Computed values

compound; space group; method; unit cell volume (Z = 8) [Å³]
C5BCl2MnO5; Fdd2; optB88-vdW; 1699